Compound; Symmetry; Functional; Result
BaTcO3; Pm-3m; r²SCAN; unit cell volume (Z = 1) 65.60 Å³
Ta2Se5; Pmmn; HSE06+D3(BJ); unit cell volume (Z = 2) 423.1 Å³
FrLuMo2O8; #164; r²SCAN+U; unit cell volume (12 atoms) 258.6 Å³
Zn2ScAl3O8; #166; GGA-PBEsol; "unit cell volume (hexagonal axes) 423.1 Å³; number of atoms in the cell 42"
RbAu2Br7; C2; r²SCAN+rVV10; unit cell volume (Z = 2) 660.4 Å³
SnSi5Ge6; C2; GFN1-xTB (tight binding); unit cell volume (24 atoms) 569.8 Å³
As2O5; P212121; revTPSS; unit cell volume (28 atoms) 349.4 Å³
Ca2Pd6Ga; #12; HISS; "unit cell volume (18 atoms) 328.4 Å³; volume per atom 18.24 Å³"
AuInSe2; #166; DFT-LDA; "unit cell volume (hexagonal axes) 259.8 Å³; number of atoms in the cell 12"
Hg2BeSeTe2; #156; GGA-PBEsol; "unit cell volume 171.3 Å³; number of atoms in the cell 6"
SrZnGa2S5; #1; r²SCAN; unit cell volume (Z = 8) 1684 Å³
TaFeSi; #189; r²SCAN; "unit cell volume 122.6 Å³; number of formula units Z 3"
Sb2TaReO8; I-4; GGA-PBE; unit cell volume (24 atoms) 317.4 Å³
zinc-blende indium antimonide; -; GGA-PBEsol; "unit cell volume (8 atoms) 277.0 Å³; volume per atom 34.63 Å³"
Y3Cu3SiGe2; #189; HSE; unit cell volume (Z = 1) 167.3 Å³
yttrium phosphide; #225; SevenNet-l3i5 (machine-learned potential); "unit cell volume (8 atoms) 183.0 Å³; volume per atom 22.88 Å³"
α-beryllium sulfate; -; r²SCAN+D4; "unit cell volume 136.2 Å³; number of atoms in the cell 12"
wurtzite-stannite Cu2CdSiSe4; -; HSE06+D3; unit cell volume (Z = 2) 346.9 Å³
V2CrReB4; Pmm2; GGA-PBE; "unit cell volume 73.04 Å³; number of formula units Z 1"
Ni3Sn2; #166; r²SCAN; unit cell volume (hexagonal axes, 30 atoms) 461.3 Å³
Cd2SnMgO4; Pmm2; PET-MAD-S 1.6 (machine-learned potential); unit cell volume (Z = 1) 124.6 Å³
V4Fe3Co3Al2; #139; GGA-PBEsol; unit cell volume (24 atoms) 274.5 Å³
Ag3GeF7; R3m; GGA-PBEsol; "unit cell volume (hexagonal axes) 425.8 Å³; number of formula units Z 3"
In3GaSb4; P-4m2; PET-OMat-S (machine-learned potential); "unit cell volume 279.0 Å³; number of formula units Z 1"